1. In2GaP2As (Imm2): GGA-PBE unit-cell volume (12 atoms) 305.4 Å³
2. YAsSe (Pnma): PET-OMAD-S+D3(BJ) (machine-learned potential) unit-cell volume 247.9 Å³, number of formula units Z 4